| Compound | Space group | System | Functional | Result |
|---|---|---|---|---|
| zinc-blende CdSe | F-43m | -1.6% uniaxial strain along [111] | WC | E(ε) − E(0) 1.676 meV/atom; tension-positive uniaxial stress -0.897 GPa |
| InAl3Sb2P2 | P3m1 | uniaxial strain ε = +0.5% along [1-100] | DFT (PBEsol) | E(ε) − E(0) 0.175 meV/atom; tension-positive uniaxial stress 0.436 GPa |
| alpha-GeTe | R3m | +2% uniaxial strain along [11-20] | DFT (PBEsol) | E(ε) − E(0) 2.484 meV/atom; tension-positive uniaxial stress 1.531 GPa |
| InSbS3 | Cmc21 | uniaxial strain ε = -1.2% along [010] | PBEsol+D3(BJ) | E(ε) − E(0) 0.689 meV/atom; tension-positive uniaxial stress -0.791 GPa |
| MgHfN2 | P3m1 | -0.5% (11-20) biaxial strain | DFT (PBEsol) | E(ε) − E(0) 0.728 meV/atom; average in-plane stress (tensile positive) -1.910 GPa |
| Ge2Bi2S5 | P-3m1 | +1.2% (0001) biaxial strain | DFT-LDA | E(ε) − E(0) 2.084 meV/atom; average in-plane stress (tensile positive) 1.336 GPa |
| TiSn3S8 | R-3m | -2% (11-20) biaxial strain | r2SCAN meta-GGA | E(ε) − E(0) 6.197 meV/atom; average in-plane stress (tensile positive) -2.108 GPa |
| Au2Ag3 | Immm | +1.8% shear deformation between [010] and [100] | EAM (force field) | E(ε) − E(0) 0.848 meV/atom; tangential stress 0.900 GPa |
| Th2NAsO | P3m1 | +0.5% biaxial strain in the (0001) plane | SCAN+rVV10 | E(ε) − E(0) 0.703 meV/atom; average in-plane stress (tensile positive) 1.239 GPa |
| ZrPd2Cu | I4/mmm | -1.5% (110) biaxial strain | SevenNet-l3i5 (machine-learned potential) | E(ε) − E(0) 5.208 meV/atom; average in-plane stress (tensile positive) -3.432 GPa |
| Ta2AlCo5 | C222 | uniaxial strain ε = +1.2% along [100] | MACE-MPA-0 (machine-learned potential) | E(ε) − E(0) 1.254 meV/atom; tension-positive uniaxial stress 2.623 GPa |
| ordered Mg0.5Zn0.5Se | P-4m2 | under biaxial strain of +2.25% in the (001) plane, other dimensions fixed | PET-OMat-S (machine-learned potential) | E(ε) − E(0) 8.206 meV/atom; average in-plane stress (tensile positive) 2.205 GPa |